* xenotime YPO4: DFT-LDA conventional cell volume (Z = 4) 276.7 Å³
* AlNaGe2P4 (space group I-4, No. 82): r²SCAN unit cell volume (16 atoms) 348.8 Å³